Computed values

| compound | space group | functional | remark | result |
|---|---|---|---|---|
| ordered Ba0.5Sr0.25Ca0.25Te | P2/m | HSE | - | calculated E_gap 2.23 eV |
| ordered Hg0.25Zn0.75Se | Pmn21 | r²SCAN+SOC | - | 600 K conductivity-to-relaxation-time ratio (undoped) 0.00010 ×10¹⁸ per Ω m s; 900 K conductivity-to-relaxation-time ratio (undoped) 0.0063 ×10¹⁸ per Ω m s |
| NaMg4Bi3 | R-3m | r²SCAN+rVV10 | - | ⟨V_Bader⟩(Na) 10.6 Å3; ⟨V_Bader⟩(Mg) 8.8 Å3; ⟨V_Bader⟩(Bi) 63.2 Å3 |
| Hf3Si2 on ZnSe(110) | - | r²SCAN with HSE06 band edges | this method failed a lab check: a barrier's change between two contacts on one III–V crystal; this method failed a lab check: a barrier's change between two nitrides or other such compounds on Si or Ge | electron barrier height 0.64 eV; hole barrier height 1.65 eV |